DFT results

Calculations on Sc2MgAg (P4/mmm, tetragonal) with r2SCAN meta-GGA yield a hyperbolic spectral bandwidth Δ(ħω) of 0.00 eV and a mean imaginary part of the interband dielectric function from 800 to 2500 nm of 36. With r2SCAN meta-GGA, we obtain for ScCuZn11 (C2/m, monoclinic) a hyperbolic spectral bandwidth Δ(ħω) of 0.00 eV and a mean imaginary part of the interband dielectric function from 800 to 2500 nm of 42. With r2SCAN+rVV10, we obtain for CaSb (P-62m, hexagonal) a hyperbolic spectral bandwidth Δ(ħω) of 0.39 eV and a mean imaginary part of the interband dielectric function from 800 to 2500 nm of 9.1. Calculations on Sc2PdAg (P4/mmm) with r2SCAN meta-GGA yield a hyperbolic spectral bandwidth Δ(ħω) of 0.00 eV and a mean imaginary part of the interband dielectric function from 800 to 2500 nm of 10. With r2SCAN meta-GGA, we obtain for ScIn2F6 (P-1, triclinic) a hyperbolic spectral bandwidth Δ(ħω) of 2.51 eV and a mean imaginary part of the interband dielectric function from 800 to 2500 nm of 0.00. Calculations on Sr2RhIr3Ga4 (P-4m2) with r2SCAN meta-GGA yield a hyperbolic spectral bandwidth Δ(ħω) of 0.00 eV and a mean imaginary part of the interband dielectric function from 800 to 2500 nm of 33. Calculations on BaMgCu (I4/mmm) with r2SCAN meta-GGA yield a hyperbolic spectral bandwidth Δ(ħω) of 0.00 eV and a mean imaginary part of the interband dielectric function from 800 to 2500 nm of 31. Calculations on ScAgZn14 (Amm2, orthorhombic) with r2SCAN meta-GGA yield a hyperbolic spectral bandwidth Δ(ħω) of 0.00 eV and a mean imaginary part of the interband dielectric function from 800 to 2500 nm of 78. Calculations on AcNiZn2 (Cmcm, orthorhombic) with r2SCAN meta-GGA yield a hyperbolic spectral bandwidth Δ(ħω) of 0.00 eV and a mean imaginary part of the interband dielectric function from 800 to 2500 nm of 40. With r2SCAN meta-GGA, we obtain for Ba2Mg3In5 (P-4m2, tetragonal) a hyperbolic spectral bandwidth Δ(ħω) of 0.00 eV and a mean imaginary part of the interband dielectric function from 800 to 2500 nm of 21. Calculations on PtCuZn4 (C2/m, monoclinic) with r2SCAN meta-GGA yield a hyperbolic spectral bandwidth Δ(ħω) of 0.00 eV and a mean imaginary part of the interband dielectric function from 800 to 2500 nm of 36. Calculations on V3W3Mo2 (Immm) with r2SCAN meta-GGA yield a hyperbolic spectral bandwidth Δ(ħω) of 0.00 eV and a mean imaginary part of the interband dielectric function from 800 to 2500 nm of 38. Calculations on Y2In5Sn (Pbam) with r2SCAN meta-GGA yield a hyperbolic spectral bandwidth Δ(ħω) of 0.00 eV and a mean imaginary part of the interband dielectric function from 800 to 2500 nm of 41. Calculations on Mg2In8Sn (C2/m, monoclinic) with r2SCAN meta-GGA yield a hyperbolic spectral bandwidth Δ(ħω) of 0.00 eV and a mean imaginary part of the interband dielectric function from 800 to 2500 nm of 83. With r2SCAN meta-GGA, we obtain for La2PdIn3 (Pmm2, orthorhombic) a hyperbolic spectral bandwidth Δ(ħω) of 0.00 eV and a mean imaginary part of the interband dielectric function from 800 to 2500 nm of 27. Calculations on MgAgGa2 (I4/mmm, tetragonal) with r2SCAN meta-GGA yield a hyperbolic spectral bandwidth Δ(ħω) of 0.00 eV and a mean imaginary part of the interband dielectric function from 800 to 2500 nm of 70. With r2SCAN meta-GGA, we obtain for Mg6In5Sn (Immm, orthorhombic) a hyperbolic spectral bandwidth Δ(ħω) of 0.00 eV and a mean imaginary part of the interband dielectric function from 800 to 2500 nm of 24. Calculations on Ba2PdS3 (Immm, orthorhombic) with r2SCAN+rVV10 yield a hyperbolic spectral bandwidth Δ(ħω) of 0.26 eV and a mean imaginary part of the interband dielectric function from 800 to 2500 nm of 3.7. With r2SCAN meta-GGA, we obtain for Ba4SnP (P4/mmm, tetragonal) a hyperbolic spectral bandwidth Δ(ħω) of 0.00 eV and a mean imaginary part of the interband dielectric function from 800 to 2500 nm of 5.4. Calculations on CaMg4Ag2 (P42/mnm) with r2SCAN meta-GGA yield a hyperbolic spectral bandwidth Δ(ħω) of 0.00 eV and a mean imaginary part of the interband dielectric function from 800 to 2500 nm of 40. Calculations on Sc3Pd3Al2 (P6_3/mcm, hexagonal) with r2SCAN meta-GGA yield a hyperbolic spectral bandwidth Δ(ħω) of 0.00 eV and a mean imaginary part of the interband dielectric function from 800 to 2500 nm of 40. With r2SCAN meta-GGA, we obtain for BaCaPt8B2 (P6/mmm) a hyperbolic spectral bandwidth Δ(ħω) of 0.00 eV and a mean imaginary part of the interband dielectric function from 800 to 2500 nm of 34. With r2SCAN meta-GGA, we obtain for Y3Mg3CuZnGa (P-6, hexagonal) a hyperbolic spectral bandwidth Δ(ħω) of 0.00 eV and a mean imaginary part of the interband dielectric function from 800 to 2500 nm of 38. With r2SCAN meta-GGA, we obtain for Nb6W5Al (Immm, orthorhombic) a hyperbolic spectral bandwidth Δ(ħω) of 0.00 eV and a mean imaginary part of the interband dielectric function from 800 to 2500 nm of 55.